DFT results

- B1 Ga3 P4 (P$\bar{4}$3m, no. 215): PET-OMat-S (machine-learned potential) mean atomic volume 18.2 Å3/atom
- Lu7 Te1 (Cmcm, no. 63): r²SCAN+rVV10 net magnetic moment μ 0.00 μB/atom